Calculated properties

HSE06+BSE run on Na2LaO6I in R-3, +2% (11-20) biaxial strain, out-of-plane dimension fixed (remark: doubtful) finished: binding energy of the lowest zero-momentum exciton = 1.583 eV, real part of the complex refractive index at 589 nm with excitonic effects = 1.917
SOGGA run on Zr4Ta4CuAu3 in I4mm finished: average volume per atom = 18.2 Å3/atom